Ba5 O1 Sb2 Te1 (space group #123) | hybrid DFT (HSE06) | unit cell volume (Z = 1): 347.0 Å³
Ga1 La1 Y1 Zn1 (space group #44) | DFT (PBEsol) | unit cell volume (Z = 2): 190.2 Å³
Li1 Pd1 Si1 Y1 (space group #216) | r2SCAN50 | unit cell volume: 261.3 Å³ | number of formula units Z: 4 | volume per atom: 16.33 Å³
Au2 Ge1 Se4 Zn1 (space group #121) | hybrid DFT (HSE06) | unit cell volume: 395.9 Å³ | number of atoms in the cell: 16 | volume per atom: 24.74 Å³